Calculated properties

compound & space group & system & functional & WF [eV] \\
\hline
hexagonal yttrium zirconium bismuth selenide Y₂ZrBi₂Se & No. 194 & (101̄6)-oriented surface & r2SCAN meta-GGA & 3.44 \\